Simulation summary

CaCO$_{3}$·H$_{2}$O (P3$_{1}$, #144) by r²SCAN+rVV10 → electron mass m* in the basal (ab) plane 0.86 mₑ, electron effective mass along the c axis 1.1 mₑ
Ti$_{11}$MgO$_{20}$ (Cm, #8), (010) facet, top layer Ti$_{2}$O$_{2}$, then 2 O, from the bulk band edges by r²SCAN+U → CBM depth below vacuum 1.73 eV
Zn$_{2}$Ni$_{5}$V (I4/mmm, #139) by r²SCAN → mean atoms-in-molecules (AIM) charge on V 1.16 e, mean atoms-in-molecules (AIM) charge on Ni -0.31 e, mean atoms-in-molecules (AIM) charge on Zn 0.20 e
AlPd$_{2}$La (Pnma, #62) by r²SCAN → real dielectric function ε$_{1}$(633 nm) -3.7, imaginary part of the dielectric constant at a wavelength of 633 nm 20
Mg4Te3Se (P-4m2) by r²SCAN and r²SCAN+rVV10 → high-frequency dielectric constant 4.83, ionic contribution to the dielectric constant 2.32, refractive index (RI) 2.20, birefringence magnitude 0.007, normal-incidence reflectivity from ε$_{∞}$ 0.140, electronic part of the polarisability (α$_{el}$) 33.6 Å³ per formula unit
TaSr$_{2}$N$_{3}$ (C2/c, #15), (001) facet, 12.5 Å slab by r²SCAN → VBM depth below vacuum 4.09 eV
UCrSe$_{3}$ (Pnma, #62) by r²SCAN → 1D u$_{rms}$(Cr) at 0 K 0.046 Å, 1D u$_{rms}$(U) at 0 K 0.034 Å, 1D u$_{rms}$(Se) at 0 K 0.043 Å
V$_{2}$MoO$_{8}$ (010) [Cmm2]/BaTiO$_{3}$ (110) [P4mm] interface by r²SCAN+rVV10 with HSE06 band edges → VBM of V$_{2}$MoO$_{8}$ relative to BaTiO$_{3}$ 0.16 eV, CBM of V$_{2}$MoO$_{8}$ relative to BaTiO$_{3}$ -1.18 eV
TmTbSi$_{2}$O$_{7}$ (C2, #5) by r²SCAN → volume 12.8 Å³ per atom
Rb2AuCuSe2 (C2/m), +2% uniaxial strain along [100] by DD-r²SCANH → calculated min. direct gap 3.134 eV
hcp Ru (P6$_{3}$/mmc, #194), -0.75% uniaxial strain parallel to [11$\bar{2}$0] by PBEsol+DMFT → max. long-lived d moment (PM state) 0.100 Bohr magnetons, max. d-shell μ$_{inst}$ 1.584 Bohr magnetons, mass enhancement factor 1.184
dashkovaite (C$_{2}$H$_{6}$MgO$_{6}$) by r²SCAN+rVV10 → second-order elastic constant C$_{11}$ 53.3 GPa, second-order elastic constant C$_{12}$ 21.0 GPa, second-order elastic constant C$_{13}$ 26.6 GPa, second-order elastic constant C$_{22}$ 33.2 GPa, second-order elastic constant C$_{23}$ 22.4 GPa, second-order elastic constant C$_{33}$ 51.1 GPa